Calculated properties

crystal & symmetry & method & result \\
\hline
YPt$_6$B$_2$ & P6/mmm & r²SCAN & states at the Fermi level 0.31 per eV per atom \\
Ni$_6$AlAs & P4/mmm & r²SCAN & formation energy -0.29 eV/atom \\